We ran HSE on Mg$_{4}$SnS$_{3}$Se$_{2}$ (Imm2) and found that its cell volume is 404.9 Å³ and its number of formula units Z is 2.
When ZnWO$_{4}$ (C2/c) is calculated with r²SCAN+rVV10, the cell volume (Z = 4) is 283.1 Å³ and the volume per atom is 11.80 Å³.
When InGaO3 (P61) is calculated with GGA-PBEsol, the cell volume is 474.3 Å³ and the number of formula units Z is 6.
We ran r²SCAN on TiV5C4 (C2/m) and found that its cell volume is 210.0 Å³ and its number of formula units Z is 2.
We ran r²SCAN+rVV10 on Ta3W2Nb (Cmm2) and found that its cell volume (12 atoms) is 205.0 Å³.
We ran r²SCAN on MnPd$_{8}$Te$_{2}$ (C2/m) and found that its cell volume is 369.8 Å³ and its number of atoms in the cell is 22.
When GaInN$_{2}$ (P-6m2) is calculated with PET-OMat-S (machine-learned potential), the cell volume is 54.31 Å³ and the number of formula units Z is 1.
We ran SevenNet-0 (machine-learned potential) on RhCo (C2/m) and found that its cell volume (Z = 4) is 100.6 Å³.
When zinc-blende CdS (F-43m) is calculated with GGA-PBE, the cell volume (8 atoms) is 209.3 Å³.
When BaZnOS (Cmcm) is calculated with CHGNet 0.3.0 (machine-learned potential), the cell volume (16 atoms) is 323.6 Å³ and the volume per atom is 20.22 Å³.
When La$_{4}$IrAsS$_{2}$ (P2/m) is calculated with r²SCAN+rVV10, the cell volume (Z = 1) is 215.8 Å³.
When GaVC2 (P3m1) is calculated with revPBE, the cell volume is 153.3 Å³, the number of formula units Z is 3 and the volume per atom is 12.77 Å³.